DFT results

Within DFT-PBEsol, BaVNiP₂ in I-4m2, No. 119 ((110) in-plane biaxial strain of +1.6%, no out-of-plane cell relaxation) (remark: without LO-TO splitting) is found to have a highest zone-center phonon frequency of 408 cm-1. Ta6Ru5Pt in Immm was studied in DFT-r2SCAN, where its unscreened plasma energy of free electrons equals 4.94 eV, its least unscreened plasma energy over polarisations equals 4.67 eV, its sunlight absorbed by an opaque piece equals 39 %, its daylight through a 10 nm film equals 16 %, its width of hyperbolic range equals 0.00 eV and its mean interband ε2 from 800 to 2500 nm equals 35. Within r²SCAN+rVV10, C₃H₄N₄ in P-1, No. 2 is found to have a mean Bader charge (C) of 0.92 e, a mean Bader charge (H) of 0.30 e and a mean Bader charge (N) of -0.99 e. Within DFT-r2SCAN, GdCu₂Si₂ in I4/mmm, No. 139 is found to have an absorption of a small sphere in water (400 to 700 nm) of 15 μm²/μm³ and an absorption of a small sphere in water (700 to 1350 nm) of 6.6 μm²/μm³.